{"compound": "LuYCs₂S₄", "space_group": "P3̄m1", "method": "DFT (PBEsol)", "unit-cell volume [Å³]": 218.1, "number of atoms in the cell": 8, "volume per atom [Å³]": 27.26}